{"compound": "C15 LaRu2", "space_group": "Fd-3m", "method": "GGA-PBEsol", "unit cell volume (Z = 8) [Å³]": 438.8}